{"formula": "LaPd", "sg": "Pm-3m", "xc": "DFT-PBE", "calculated density [g cm⁻³]": 8.15, "formation energy with respect to competing phases [meV atom⁻¹]": 73, "E_coh per atom [eV per atom]": 4.72, "N(EF) [per eV per atom]": 0.90}
{"formula": "CsKPd2F6", "sg": "Fm-3m", "xc": "DFT-r2SCAN", "calculated density [g cm⁻³]": 5.14, "E_coh per atom [eV per atom]": 3.63}
{"formula": "rhombohedral MnRhO₃", "sg": "R3", "xc": "r²SCAN+U", "calculated density [g cm⁻³]": 6.55}
{"formula": "rhombohedral SrY₃Pt₂As₄", "sg": "R3m", "xc": "DFT-PBEsol", "calculated density [g cm⁻³]": 7.66, "N(EF) [per eV per atom]": 0.20}
{"formula": "MnP", "sg": "Fm-3m", "xc": "DFT-r2SCAN", "calculated density [g cm⁻³]": 4.57, "E_coh per atom [eV per atom]": 3.77, "N(EF) [per eV per atom]": 0.336, "measured": "MnP (Pnma): density = 5.706 g/cm³ (X-ray)"}
{"formula": "rhombohedral silver bismuth ditelluride", "sg": "R3̄m", "xc": "r²SCAN+rVV10", "calculated density [g cm⁻³]": 8.18, "formation energy with respect to competing phases [meV atom⁻¹]": 13, "E_coh per atom [eV per atom]": 2.87, "N(EF) [per eV per atom]": 0.04, "measured": "AgBiTe2 (phase not stated): density = 8.14 g/cm³ (X-ray density)"}
{"formula": "orthorhombic RbLu₂F₇", "sg": "Cmmm", "xc": "DFT-r2SCAN", "calculated density [g cm⁻³]": 5.77, "formation energy with respect to competing phases [meV atom⁻¹]": 13, "E_coh per atom [eV per atom]": 5.69}
{"formula": "V(BF4)F", "sg": "I-4", "xc": "r²SCAN+U", "calculated density [g cm⁻³]": 3.20}